According to r2SCAN+U shifted to the HSE06 gap, Ni$_2$MnV$_3$(PO$_4$)$_6$ in P1 has a calculated optical absorption onset relative to E$_g$ of 0.01 eV, an absorption threshold for vertical transitions at α = 10 μm⁻¹ of 1.65 eV, a direct absorption coefficient at 589 nm of 5.0 per μm and an ideal solar cell efficiency for a 0.5 μm thick absorber with direct absorption only of 24.9 %. According to r2SCAN+rVV10 shifted to the HSE06 gap, Cs2HgSBr6 in I4/mmm has a calculated optical absorption onset relative to E$_g$ of 0.21 eV, an absorption threshold for vertical transitions at α = 10 μm⁻¹ of 2.29 eV, a direct absorption coefficient at 589 nm of 0.00 per μm and an ideal solar cell efficiency for a 0.5 μm thick absorber with direct absorption only of 16.0 %. According to r2SCAN shifted to the HSE06 gap, Zr$_2$N$_2$S in P$\bar{3}$m1 has a calculated optical absorption onset relative to E$_g$ of 1.45 eV, an absorption threshold for vertical transitions at α = 10 μm⁻¹ of 3.69 eV, a direct absorption coefficient at 589 nm of 0.00 per μm and an ideal solar cell efficiency for a 0.5 μm thick absorber with direct absorption only of 2.5 %. According to r2SCAN+U shifted to the HSE06 gap, PbFePuO$_5$ in C2/c has a calculated optical absorption onset relative to E$_g$ of 0.11 eV, an absorption threshold for vertical transitions at α = 10 μm⁻¹ of 3.43 eV, a direct absorption coefficient at 589 nm of 0.00 per μm and an ideal solar cell efficiency for a 0.5 μm thick absorber with direct absorption only of 6.6 %. At the r2SCAN+rVV10 shifted to the HSE06 gap level, Ho$_2$Te$_3$ in Fddd (remark: 4f levels left out) shows a calculated optical absorption onset relative to E$_g$ of 0.94 eV, an absorption threshold for vertical transitions at α = 10 μm⁻¹ of 2.28 eV, a direct absorption coefficient at 589 nm of 1.5 per μm and an ideal solar cell efficiency for a 0.5 μm thick absorber with direct absorption only of 11.1 %. At the r2SCAN shifted to the HSE06 gap+SOC level, Na$_5$BiSe$_4$ in Immm shows a calculated optical absorption onset relative to E$_g$ of 0.21 eV, an absorption threshold for vertical transitions at α = 10 μm⁻¹ of 2.26 eV, a direct absorption coefficient at 589 nm of 6.4 per μm and an ideal solar cell efficiency for a 0.5 μm thick absorber with direct absorption only of 23.9 %. According to r2SCAN+rVV10 shifted to the HSE06 gap, 1T-Gd$_2$CCl$_2$ has a calculated optical absorption onset relative to E$_g$ of 0.02 eV, an absorption threshold for vertical transitions at α = 10 μm⁻¹ of 1.56 eV, a direct absorption coefficient at 589 nm of 18 per μm and an ideal solar cell efficiency for a 0.5 μm thick absorber with direct absorption only of 31.7 %. According to r2SCAN shifted to the HSE06 gap, Na$_2$FeSe$_2$ in Ibam has a calculated optical absorption onset relative to E$_g$ of 0.12 eV, an absorption threshold for vertical transitions at α = 10 μm⁻¹ of 2.28 eV, a direct absorption coefficient at 589 nm of 0.00 per μm and an ideal solar cell efficiency for a 0.5 μm thick absorber with direct absorption only of 17.9 %. According to r2SCAN+rVV10 shifted to the HSE06 gap, GeAsP in P21 has a calculated optical absorption onset relative to E$_g$ of 0.47 eV, an absorption threshold for vertical transitions at α = 10 μm⁻¹ of 2.24 eV, a direct absorption coefficient at 589 nm of 8.0 per μm and an ideal solar cell efficiency for a 0.5 μm thick absorber with direct absorption only of 17.1 %. At the r2SCAN+rVV10 shifted to the HSE06 gap level, CaSn$_5$Te$_6$ in C2/m shows a calculated optical absorption onset relative to E$_g$ of 0.24 eV, an absorption threshold for vertical transitions at α = 10 μm⁻¹ of 1.08 eV, a direct absorption coefficient at 589 nm of 100 per μm and an ideal solar cell efficiency for a 0.5 μm thick absorber with direct absorption only of 18.0 %. At the r2SCAN shifted to the HSE06 gap level, Ta$_4$Ni$_5$Sn$_5$ in I$\bar{4}$ shows a calculated optical absorption onset relative to E$_g$ of 0.41 eV, an absorption threshold for vertical transitions at α = 10 μm⁻¹ of 1.24 eV, a direct absorption coefficient at 589 nm of 70 per μm and an ideal solar cell efficiency for a 0.5 μm thick absorber with direct absorption only of 14.8 %. At the r2SCAN+U shifted to the HSE06 gap level, Na$_7$Co$_2$O$_6$ in Cc shows a calculated optical absorption onset relative to E$_g$ of 0.37 eV, an absorption threshold for vertical transitions at α = 10 μm⁻¹ of 4.45 eV, a direct absorption coefficient at 589 nm of 0.00 per μm and an ideal solar cell efficiency for a 0.5 μm thick absorber with direct absorption only of 7.9 %. According to r2SCAN shifted to the HSE06 gap, PbMgTeO$_6$ in P$\bar{3}$1c has a calculated optical absorption onset relative to E$_g$ of 0.23 eV, an absorption threshold for vertical transitions at α = 10 μm⁻¹ of 3.70 eV, a direct absorption coefficient at 589 nm of 1.9 per μm and an ideal solar cell efficiency for a 0.5 μm thick absorber with direct absorption only of 19.8 %. At the r2SCAN+rVV10 shifted to the HSE06 gap level, Cs$_3$Pu$_2$ZrTe$_6$ in C2/m shows a calculated optical absorption onset relative to E$_g$ of 0.01 eV, an absorption threshold for vertical transitions at α = 10 μm⁻¹ of 0.64 eV, a direct absorption coefficient at 589 nm of 10 per μm and an ideal solar cell efficiency for a 0.5 μm thick absorber with direct absorption only of 18.7 %. According to r2SCAN+U shifted to the HSE06 gap, Sr2InMoO6 in P21/c has a calculated optical absorption onset relative to E$_g$ of 0.26 eV, an absorption threshold for vertical transitions at α = 10 μm⁻¹ of 3.94 eV, a direct absorption coefficient at 589 nm of 4.8 per μm and an ideal solar cell efficiency for a 0.5 μm thick absorber with direct absorption only of 12.8 %. According to r2SCAN shifted to the HSE06 gap, CsK$_5$Ru$_2$O$_9$ in Pnma has a calculated optical absorption onset relative to E$_g$ of 0.01 eV, an absorption threshold for vertical transitions at α = 10 μm⁻¹ of 3.60 eV, a direct absorption coefficient at 589 nm of 6.0 per μm and an ideal solar cell efficiency for a 0.5 μm thick absorber with direct absorption only of 7.9 %.